First-principles data

Neutral Pt on the S site (site 2 of 4) in trigonal Pt2SnZrS8 (space group P-3m1, no. 164) (36-atom supercell, elemental reference states) was studied in HSE06+D3(BJ) (remark: doubtful: it includes the strain energy of another functional's geometry), where its formation enthalpy equals 1.60 eV.

Within r2SCAN meta-GGA, a neutral Mg vacancy (site 1 of 2) in Mg3CdZn2O6 (space group C222) (48-atom cell, from the pure elements) is found to have a formation enthalpy of 8.89 eV.

Within r2SCAN-L, a neutral Ir interstitial in tetragonal Ir2Zr2La (space group I4/mmm, no. 139) (25-atom supercell, elemental reference states) (remark: doubtful: it includes the strain energy of another functional's geometry) is found to have a formation enthalpy of -0.15 eV.

A neutral S-on-P antisite in a sheet of AlPSiS (48-atom cell, from the pure elements) was studied in WC (remark: doubtful: it includes the strain energy of another functional's geometry), where its formation enthalpy equals 0.30 eV.

A neutral C interstitial defect in orthorhombic Cu5PtCo2 (space group Cmmm, no. 65) (32-atom supercell, elemental reference states) was studied in r2SCAN+rVV10 (remark: doubtful: it includes the strain energy of another functional's geometry), where its formation enthalpy equals 1.17 eV.

Within MACE-MPA-0 (machine-learned potential), neutral Ti on the Zn site in tetragonal ZnNbTi2 (space group I4/mmm, no. 139) (36-atom supercell, elemental reference states) is found to have a formation enthalpy of 0.83 eV.

A neutral H interstitial defect in orthorhombic SnHfGe2O8 (space group Imm2, no. 44) (36-atom supercell, elemental reference states) was studied in MS-PBEl (remark: doubtful: it includes the strain energy of another functional's geometry), where its formation enthalpy equals 1.45 eV.

Within HSE06 hybrid DFT, a neutral La vacancy defect in rhombohedral Al4Pd2RhLa (space group R-3m, no. 166) (32-atom supercell, elemental reference states) (remark: doubtful: it includes the strain energy of another functional's geometry) is found to have a formation enthalpy of 3.74 eV.

Within HSE06 hybrid DFT, a neutral N interstitial in Sr2PtPd3Si4 (space group C222) (30-atom cell, from the pure elements) (remark: doubtful: it includes the strain energy of another functional's geometry) is found to have a formation enthalpy of 0.19 eV.

Within r2SCAN meta-GGA, a neutral Nb vacancy defect in fergusonite lanthanum orthoniobate (space group C2/c, no. 15) (Nb-rich chemical potentials) is found to have a formation enthalpy of 13.58 eV.

A neutral N vacancy defect in orthorhombic ZrSc2N3 (space group Immm, no. 71) (N-rich chemical potentials) was studied in r2SCAN meta-GGA, where its formation enthalpy equals 4.39 eV.

Within MACE-MPA-0 (machine-learned potential), neutral Pd on the vanadium site (next to 8 Pd and 4 V) in orthorhombic Pd5V3 (space group Cmmm, no. 65) (32-atom simulation cell, V-rich chemical potentials) is found to have a formation enthalpy of 0.09 eV.